Computed values

## Fd-3m LaRh₂(110)/R-3m B₆P(10-11)
r²SCAN+rVV10 results
d_min (film–substrate): 2.06 Å
interface dipole: -2.08 eV

## tetragonal Cs₂PdI₂Cl₄ (I4/mmm)
r²SCAN + spin-orbit coupling results
remark: The undoped crystal's own electrons and holes change the coefficient by 10 μV/K or more up to 10¹⁸ per cm³ at 600 K and up to 10¹⁹ at 900 K, and the second set's often at heavier doping and lower temperature too. Those values, of which some even have their sign reversed, hang on the gap, and on giving electrons and holes the same relaxation time. r2SCAN usually makes a gap too narrow. HSE06 gives these bands a gap of 1.30 eV
intrinsic σ/τ at 600 K: 0.020 ×10¹⁸ per Ω m s
intrinsic σ/τ at 900 K: 0.36 ×10¹⁸ per Ω m s

## Er2SiO4S (Cmce)
r2SCAN results
Fröhlich coupling constant α for electrons: 3.89
polaron binding energy for electrons: 221 meV
polaronic electron mass: 5.1 m_0
Fröhlich electron-phonon coupling parameter for holes: 3.05
E_bind of the hole polaron: 171 meV
average LO phonon energy: 54 meV

## monoclinic Ca₂GeTe₄ (P2₁/m)
r2SCAN results
volume: 32.9 Å3/atom